With r2SCAN+rVV10, we obtain for the 121Sb Mössbauer effect in Y5Sb3 (space group Pnma) a mean isomer shift against InSb of 1.76 mm/s. Calculations on the 121Sb Mössbauer effect in alpha-hafnium diantimonide with r²SCAN yield a mean isomer shift against InSb of -0.22 mm/s.